Calculated properties

crystal  space group  method  r2SCAN energy change on adsorption of H2 without dissociation [eV]
In8MgCa2(113)  No. 123  r2SCAN  -0.09